r2SCAN meta-GGA run on barium lanthanum manganese sulfide BaLa₂MnS₅ (space group I4/mcm), calculated at 300 K finished: phonon frequency below which 50% of the heat is carried = 39 cm⁻¹, phonon frequency below which 90% of the heat is carried = 145 cm⁻¹
r2SCAN meta-GGA run on sodium strontium ruthenium oxide NaSr₃RuO₆ (space group R-3c), calculated at 300 K finished: phonon frequency below which 50% of the heat is carried = 64 cm⁻¹, phonon frequency below which 90% of the heat is carried = 168 cm⁻¹
r2SCAN meta-GGA run on GaPO₃S (space group P1), calculated at 600 K finished: phonon frequency below which 50% of the heat is carried = 50 cm⁻¹
r2SCAN meta-GGA run on CoGa₂S₄ (cobalt thiogallate) (space group I-42m), calculated at 300 K finished: phonon frequency below which 50% of the heat is carried = 55 cm⁻¹, phonon frequency below which 90% of the heat is carried = 110 cm⁻¹
r2SCAN+rVV10 run on ZnIn2Te4 (space group I-4), at 300 K finished: phonon frequency below which 50% of the heat is carried = 29 cm⁻¹, phonon frequency below which 90% of the heat is carried = 55 cm⁻¹
r2SCAN meta-GGA run on titanium niobium nitride Ti₇NbN₈ (space group Fm-3m), calculated at 600 K finished: phonon frequency below which 50% of the heat is carried = 110 cm⁻¹, phonon frequency below which 90% of the heat is carried = 198 cm⁻¹
r2SCAN+rVV10 run on Sr₄PBr₅ (space group C2/m), calculated at 300 K finished: phonon frequency below which 50% of the heat is carried = 41 cm⁻¹, phonon frequency below which 90% of the heat is carried = 109 cm⁻¹
r2SCAN+rVV10 run on barium strontium manganese sulfide BaSrMnS₃ (space group Pnma), calculated at 600 K finished: phonon frequency below which 50% of the heat is carried = 42 cm⁻¹, phonon frequency below which 90% of the heat is carried = 110 cm⁻¹
r2SCAN+U run on copper manganese oxide CuMnO₃ (space group P-1), calculated at 300 K finished: phonon frequency below which 50% of the heat is carried = 79 cm⁻¹, phonon frequency below which 90% of the heat is carried = 219 cm⁻¹
r2SCAN meta-GGA run on AlTaO4 (space group I41/a), at 300 K finished: phonon frequency below which 50% of the heat is carried = 74 cm⁻¹, phonon frequency below which 90% of the heat is carried = 315 cm⁻¹
r2SCAN+U run on barium manganese tin oxide Ba₄MnSn₃O₁₂ (space group Im-3m), calculated at 300 K finished: phonon frequency below which 50% of the heat is carried = 66 cm⁻¹, phonon frequency below which 90% of the heat is carried = 217 cm⁻¹
r2SCAN+U run on BiCo₂BP₂O₁₀ (space group P2₁/m), calculated at 300 K finished: phonon frequency below which 50% of the heat is carried = 51 cm⁻¹, phonon frequency below which 90% of the heat is carried = 182 cm⁻¹
r2SCAN meta-GGA run on zinc-blende CdS (space group F-43m), at 300 K finished: phonon frequency below which 50% of the heat is carried = 37 cm⁻¹, phonon frequency below which 90% of the heat is carried = 71 cm⁻¹
r2SCAN meta-GGA run on SrAl₁₂O₁₉ (strontium hexaaluminate) (space group P6₃mc), calculated at 600 K finished: phonon frequency below which 50% of the heat is carried = 118 cm⁻¹, phonon frequency below which 90% of the heat is carried = 408 cm⁻¹
r2SCAN meta-GGA run on Cu₂ZnSnS₄ (CZTS) (space group I-4), calculated at 300 K finished: phonon frequency below which 50% of the heat is carried = 37 cm⁻¹, phonon frequency below which 90% of the heat is carried = 70 cm⁻¹
r2SCAN meta-GGA run on zinc palladium scandium oxide ZnPdScO₄ (space group C2/c), calculated at 300 K finished: phonon frequency below which 50% of the heat is carried = 62 cm⁻¹, phonon frequency below which 90% of the heat is carried = 149 cm⁻¹
r2SCAN meta-GGA run on VS (space group P63/mmc), at 300 K finished: phonon frequency below which 50% of the heat is carried = 87 cm⁻¹, phonon frequency below which 90% of the heat is carried = 186 cm⁻¹
r2SCAN meta-GGA run on In₂SiO₅ (space group Pnnm), calculated at 600 K finished: phonon frequency below which 50% of the heat is carried = 53 cm⁻¹, phonon frequency below which 90% of the heat is carried = 154 cm⁻¹
r2SCAN meta-GGA run on NdTa7O19 (space group P-6c2), at 300 K finished: phonon frequency below which 50% of the heat is carried = 38 cm⁻¹, phonon frequency below which 90% of the heat is carried = 197 cm⁻¹
r2SCAN+U run on magnesium nickel oxide Mg₃NiO₄ (space group Cmmm), calculated at 600 K finished: phonon frequency below which 50% of the heat is carried = 106 cm⁻¹, phonon frequency below which 90% of the heat is carried = 366 cm⁻¹
r2SCAN+rVV10 run on InSbSe (space group Cm), calculated at 300 K finished: phonon frequency below which 50% of the heat is carried = 33 cm⁻¹, phonon frequency below which 90% of the heat is carried = 68 cm⁻¹
r2SCAN meta-GGA run on YB₄ (yttrium tetraboride) (space group P4/mbm), calculated at 300 K finished: phonon frequency below which 50% of the heat is carried = 89 cm⁻¹, phonon frequency below which 90% of the heat is carried = 363 cm⁻¹
r2SCAN+rVV10 run on AlPTe₄ (space group P-42c), calculated at 300 K finished: phonon frequency below which 50% of the heat is carried = 23 cm⁻¹, phonon frequency below which 90% of the heat is carried = 104 cm⁻¹
r2SCAN+U run on CoSb₂O₆ (cobalt antimonate) (space group P-31m), calculated at 600 K finished: phonon frequency below which 50% of the heat is carried = 83 cm⁻¹, phonon frequency below which 90% of the heat is carried = 299 cm⁻¹
r2SCAN meta-GGA run on Mg₂Te₂O₇ (space group Cm), calculated at 300 K finished: phonon frequency below which 50% of the heat is carried = 56 cm⁻¹, phonon frequency below which 90% of the heat is carried = 267 cm⁻¹
r2SCAN meta-GGA run on warwickite MgScO(BO₃), calculated at 600 K finished: phonon frequency below which 50% of the heat is carried = 92 cm⁻¹, phonon frequency below which 90% of the heat is carried = 335 cm⁻¹
r2SCAN meta-GGA run on cobalt chromium sulfide CoCrS₃ (space group P2₁/m), calculated at 300 K finished: phonon frequency below which 50% of the heat is carried = 75 cm⁻¹, phonon frequency below which 90% of the heat is carried = 180 cm⁻¹
r2SCAN+rVV10 run on Si₂Se (space group Cmcm), calculated at 300 K finished: phonon frequency below which 50% of the heat is carried = 87 cm⁻¹, phonon frequency below which 90% of the heat is carried = 186 cm⁻¹
r2SCAN+U run on zinc manganese fluoride ZnMnF₄ (space group P2₁/c), calculated at 300 K finished: phonon frequency below which 50% of the heat is carried = 74 cm⁻¹, phonon frequency below which 90% of the heat is carried = 197 cm⁻¹
r2SCAN+rVV10 run on EuBr₂ (europium(II) bromide) (space group P4/n), calculated at 300 K finished: phonon frequency below which 50% of the heat is carried = 23 cm⁻¹, phonon frequency below which 90% of the heat is carried = 106 cm⁻¹
r2SCAN meta-GGA run on DyAl3(BO3)4 (space group R32), at 300 K finished: phonon frequency below which 50% of the heat is carried = 107 cm⁻¹, phonon frequency below which 90% of the heat is carried = 293 cm⁻¹
r2SCAN meta-GGA run on Ca₄TbO(BO₃)₃ (terbium calcium oxyborate) (space group Cm), calculated at 300 K finished: phonon frequency below which 50% of the heat is carried = 73 cm⁻¹, phonon frequency below which 90% of the heat is carried = 306 cm⁻¹